Simulation summary

Formula, Functional, Result
CdTe grown at 650 °C (anion share 1) with Li at a doping level of 10^16.5 cm⁻³, VASP (PBEsol with hybrid band edges), log10 of the holes per cm³ 16.54; acceptor level 0.0498 eV; log10 of the compensating charge per cm³ 15.4; supersaturation -0.761 eV
"CuI with a CuBr content of 25% and lithium doping of 10^18.3 cm⁻³, for a growth temperature of 265 °C and an anion share of 1", VASP (PBEsol with hybrid band edges), log10 of the holes per cm³ 18.86; log10 of the compensating charge per cm³ 17.55
SnS grown at 360 °C (anion share 1) with Tl at a doping level of 10^17.7 cm⁻³, VASP (PBEsol with hybrid band edges), log10 of the holes per cm³ 18.68; supersaturation -0.534 eV